* trigonal Ra₂PdZrO₆ (P-3m1): DFT (r2SCAN) unit cell volume (10 atoms) 166.4 Å³